DFT results

1. AlAs<sub>2</sub>In<sub>5</sub>Sb<sub>4</sub> [P3m1, no. 156]: hybrid DFT (HSE06) cell volume V 381.8 Å³, number of atoms in the cell 12, volume per atom 31.82 Å³
2. Nd-Rh-Sn compound Nd<sub>2</sub>RhSn<sub>6</sub> [I4mm, no. 107]: DFT (r2SCAN) unit-cell volume 462.4 Å³, number of atoms in the cell 18, volume per atom 25.69 Å³
3. Zr-Rh-Al compound ZrRhAl<sub>5</sub> [P4/mmm, no. 123]: DFT-PBEsol volume of the conventional unit cell (7 atoms) 117.2 Å³, volume per atom 16.74 Å³
4. calcium aluminum bismuth oxide (CaAlBiO) [P6<sub>3</sub>mc, no. 186]: SOGGA11 cell volume V 189.2 Å³, number of atoms in the cell 8, volume per atom 23.65 Å³
5. Ir-Ag-Cu-Al compound IrAgCuAl<sub>9</sub> [P4mm, no. 99]: MACE-MPA-0 (machine-learned potential) volume of the unit cell (12 atoms) 182.7 Å³
6. Cu<sub>2</sub>GeSe<sub>4</sub>Zn [Fmm2, no. 42]: DFT-PBEsol cell volume 687.0 Å³, number of atoms in the cell 32, volume per atom 21.47 Å³
7. Cu-Al compound Cu<sub>5</sub>Al<sub>4</sub> [I4/mmm, no. 139]: r2SCAN+rVV10 conventional cell volume (18 atoms) 229.5 Å³
8. Bi3RuSc2O9 [P-3m1]: DFT-PBEsol unit cell volume (Z = 1) 194.1 Å³, volume per atom 12.94 Å³
9. zinc tin antimonide (Zn<sub>3</sub>SnSb<sub>4</sub>) [I-42m, no. 121]: DFT (r2SCAN) cell volume 470.9 Å³, number of atoms in the cell 16
10. CN<sub>2</sub>PbTi<sub>2</sub> [P3m1, no. 156]: DFT-PBE volume of the conventional unit cell 76.58 Å³, number of formula units Z 1, volume per atom 12.76 Å³
11. Co<sub>2</sub>GeNiSi<sub>2</sub> [P4mm, no. 99]: HISS volume of the conventional unit cell 66.00 Å³, number of atoms in the cell 6
12. yttrium nitride (Y<sub>6</sub>N<sub>5</sub>) [C2/m, no. 12]: DFT (r2SCAN) unit cell volume 357.3 Å³, number of atoms in the cell 22
13. La2Rh6SnB [R-3m]: DFT (r2SCAN) unit cell volume (hexagonal axes) 555.0 Å³, number of formula units Z 3
14. hafnium vanadium carbide (HfVC) [Pnma, no. 62]: MACE-MPA-0 (machine-learned potential) unit-cell volume (12 atoms) 165.2 Å³, volume per atom 13.77 Å³
15. BaO<sub>4</sub>S [Pnma, no. 62]: revPBE+D3 cell volume 355.2 Å³, number of atoms in the cell 24
16. magnesium rhodium nickel carbide (MgRh<sub>2</sub>NiC) [P4/mmm, no. 123]: DFT-PBEsol unit cell volume (5 atoms) 60.82 Å³
17. ZrTiCo2 [Fm-3m]: DFT (r2SCAN) unit-cell volume 239.8 Å³, number of formula units Z 4, volume per atom 14.99 Å³
18. rubidium potassium magnesium hydride (RbKMg<sub>2</sub>H<sub>6</sub>) [P4/mmm, no. 123]: DFT (r2SCAN) unit cell volume 132.5 Å³, number of atoms in the cell 10
19. CoHO<sub>2</sub> [P2<sub>1</sub>/c, no. 14]: r2SCAN+U+rVV10 unit-cell volume 125.3 Å³, number of formula units Z 4, volume per atom 7.830 Å³
20. FeH3C4PO4 [Cc]: r2SCAN+rVV10 unit cell volume 679.6 Å³, number of formula units Z 4
21. Mn-Fe compound MnFe [P-3m1, no. 164]: MEAM (force field) volume of the unit cell (6 atoms) 71.90 Å³
22. Sc5SiS5 [C2/m]: MACE-MPA-0 (machine-learned potential) cell volume (22 atoms) 433.6 Å³
23. strontium copper germanide (SrCuGe<sub>2</sub>) [P2<sub>1</sub>/m, no. 11]: DFT-PBEsol cell volume V 161.0 Å³, number of atoms in the cell 8, volume per atom 20.13 Å³
24. MnP-type PdSi: hybrid DFT (HSE06) volume of the conventional unit cell 116.9 Å³, number of atoms in the cell 8